DFT results

Q: What does r2SCAN give for Ta4V2Ga3C3 (space group C2/c)?
A: The states at the Fermi level per eV per atom of its element (Ta 5d) is 0.61, the states at the Fermi level per eV per atom of its element (V 3d) is 1.31, the states at the Fermi level per eV per atom of its element (Ga 4s) is 0.007, the states at the Fermi level per eV per atom of its element (Ga 4p) is 0.14 and the states at the Fermi level per eV per atom of its element (C 2p) is 0.058.

Q: What does r2SCAN give for Cu1 Ga3 Zr2 (space group Cm)?
A: The states at the Fermi level per eV per atom of its element (Zr 4d) is 0.68, the states at the Fermi level per eV per atom of its element (Cu 3d) is 0.10, the states at the Fermi level per eV per atom of its element (Ga 4s) is 0.012 and the states at the Fermi level per eV per atom of its element (Ga 4p) is 0.13.